| crystal | symmetry | case | theory | remark | result |
|---|---|---|---|---|---|
| K3MnO9Re2 | P-3m1 | - | r2SCAN+U | - | states at Fermi level with spin-orbit coupling 0.19 per eV per atom |
| CoNiP2Sr | I-4m2 | - | DFT (r2SCAN) | - | log moment slope with log volume 0.75; hydrostatic bulk modulus 85.4 GPa |
| Ga3PdSr2 | P6/mmm | (11-21) facet | DFT (r2SCAN) | - | surface energy 0.78 J/m2 |
| ordered Hf0.25Zr0.75S2 | R-3m | - | r2SCAN+rVV10 | - | rms displacement at 298 K (Hf, c) 0.138 Å; rms displacement at 298 K (Hf, perpendicular to c) 0.081 Å; rms displacement at 298 K (Zr, c) 0.153 Å; rms displacement at 298 K (Zr, perpendicular to c) 0.082 Å; rms displacement at 298 K (S, c) 0.115 Å; rms displacement at 298 K (S, perpendicular to c) 0.095 Å |
| LaO2TeY | I4mm | CB electrons | r2SCAN + spin-orbit coupling | - | highest power factor over relaxation time (300 K) 13 ×10¹⁰ W/(m K² s); highest power factor over relaxation time (600 K) 25 ×10¹⁰ W/(m K² s); highest power factor over relaxation time (900 K) 35 ×10¹⁰ W/(m K² s) |
| C15 Co2Zr | - | - | DFT (r2SCAN) | - | mean on site force constant (Zr) 122 N/m; mean on site force constant (Co) 155 N/m |
| YSe (100) (Fm-3m) contact on AlAs (110) (F-43m), lattice match 2 | - | - | r2SCAN+rVV10 with HSE06 band edges | this method failed a lab check: a barrier's change between two metals on one substrate | electron barrier 0.609 eV; hole barrier 1.37 eV |
| Zr6IrAl2 | P-62m | - | DFT (r2SCAN) | - | states at the Fermi level per eV per atom of its element (Zr 4d) 1.25; states at the Fermi level per eV per atom of its element (Ir 5d) 0.39; states at the Fermi level per eV per atom of its element (Al 3p) 0.38 |